HgCdSTe in R3m
functional: DFT-PBEsol
cell volume (hexagonal axes, 24 atoms): 710.7 Å³

Ti2SnSiO8 in Pmmm
functional: DFT-PBEsol
unit cell volume: 123.3 Å³
number of formula units Z: 1

Sr3Ti2SnO9 in P4/mmm
functional: SevenNet-l3i5 (machine-learned potential)
volume of the conventional unit cell (Z = 1): 192.1 Å³

Y3Mg7 in C2/m
functional: DFT (r2SCAN)
unit cell volume: 511.8 Å³
number of atoms in the cell: 20